Computed values

* orthorhombic Sr$_{2}$PdPtGa$_{4}$ [No. 38]: r2SCAN meta-GGA bulk elastic modulus 61 GPa